Calculated properties

VAtO5 (space group Cc) | r2SCAN+rVV10 shifted to the HSE06 gap | computed blueshift of the absorption onset from the bandgap 0.03 eV | direct-transition absorption onset at α = 10 × 10⁴ cm⁻¹ 2.86 eV | absorption coefficient at 589 nm from direct transitions 0.00 per μm | maximum theoretical PV efficiency for a 0.5-micrometer-thick absorber (direct absorption only) 8.5 %
Ag2InBSe4 (space group I-4) | HSE06 | electron band mass 0.13 m_e
RuNiAl (space group Cmcm), (001) surface, 3.8 Å film | PBEsol | average nearest-neighbor distance 2.467 Å | slab thickness between the outermost nuclei 2.071 Å | minimum nearest-neighbour distance 2.384 Å
Mg2Hg3Zn2Te7 (space group R3m) | SevenNet-0 (machine-learned potential) | formation energy per atom -0.47 eV per atom
GaAl5As6 (space group C222) | SCAN | computed width of the largest electronic gap close to EF 1.730 eV | computed E_gap (HOMO-LUMO) 1.730 eV
Sr2FeO3 (space group Immm) | HSE06 | computed Eg (direct) 2.78 eV
BeZnTe2 (space group R3m), +2.4% biaxial strain in the (0001) plane | r2SCAN | mean atomic volume 26.6 A^3/atom
La4Ir2Cu (space group C2/m) | r2SCAN | product of resistivity and electron mean free path along the least favourable axis 27.2 ×10⁻¹⁶ Ω m²
B-gadolinium oxide | r2SCAN | mean free path above which phonons carry half of the heat at 300 K (Boltzmann transport, r²SCAN) 22.5 nm | four-phonon (4ph) share of scattering among the phonons responsible for heat transport at 300 K from the Peierls–Boltzmann equation in r2SCAN 14.6 %
HfFe6Ga6(011) surface (space group Immm), a half layer of Fe termination above 2 Ga | r2SCAN | surface energy σ 1.93 J/m2
La4SnTe2Se (space group P2/m) | r2SCAN+rVV10 | mean imaginary dielectric constant ε₂ due to interband transitions at wavelengths of 800 to 2500 nm 5.7
zinc-blende ZnPo(110) surface, 11.1 Å film | PBEsol | surface IP 4.68 eV
AgAlSeS (space group I212121) | r2SCAN | principal EFG component Vzz at the Ag site 4.62 ×10²¹ V/m² | EFG asymmetry parameter η at the Ag site 0.79 | principal EFG component Vzz at the Al site 0.27 ×10²¹ V/m² | EFG asymmetry parameter η at the Al site 0.26 | magnitude of the Al quadrupole coupling constant 0.953 MHz | highest Al NQR frequency 0.282 MHz
C9H10N4O2 (space group P-1) | r2SCAN+rVV10 | electron eff. mass (19° off the (100) normal) 1.6 m_e | effective electron mass at 2° to the [1−1−1] direction 4.4 m_e
HfRu2Ge (space group P4/mmm) | r2SCAN | formation energy per atom -0.65 eV per atom
NiGeSe (space group P21/c) | r2SCAN | 450 nm reflectance 56 % | 550 nm reflectance 55 % | 633 nm reflectance 55 % | 650 nm reflectance 55 %
BaPb2V6O18 (space group C2) | TPSS | computed VBM–CBM gap 2.77 eV
YRh2 (space group P63/mmc) | r2SCAN | ωp 2.06 eV | rms Fermi velocity ⟨v_F²⟩^(1/2) 2.23 ×10⁵ m/s | ρ·λ 31.3 ×10⁻¹⁶ Ω m² | ħω_p,min 1.91 eV | maximum Drude plasma frequency 2.33 eV | resistivity–mean free path product along the best axis 24.4 ×10⁻¹⁶ Ω m²
Cs6Ta5ReOCl4F30 (space group P1) | r2SCAN+rVV10 | computed VBM–CBM gap 1.53 eV
Mn3Ge5Br16 (space group Cm) | r2SCAN+U+rVV10 | convex hull distance ΔE_hull 21 meV per atom | volumetric mass density 4.29 g/cc
aluminum nitride, zinc-for-aluminum substitution next to a vacant aluminum site (Zn_Al–Va_Al) | HSE06 (remark: Zn_Al–v_Al(-4) may not be converged; Zn_Al–v_Al can rearrange into a lower defect; shallow levels aren't counted) | minimum stable charge -4 e
Ba2V3O9 (space group P21), +2.25% uniaxial strain along [001], other dimensions held | PET-OMat-S (machine-learned potential) | E_strain 2.976 meV per atom | uniaxial stress σ (positive in tension) 2.586 GPa
Zr2NbFe5B2 (space group P4/mbm) | r2SCAN | first-neighbor distance r(Fe–B) 2.10 Å | first-neighbor distance r(Nb–Fe) 2.55 Å | first-neighbor distance r(Zr–B) 2.60 Å
BaAlSi5O2N7 (space group P1), at 600 K | r2SCAN | wavenumber below which vibrational modes carry 50% of the heat current 197 cm^-1 | wavenumber below which vibrational modes carry 90% of the heat current 513 cm^-1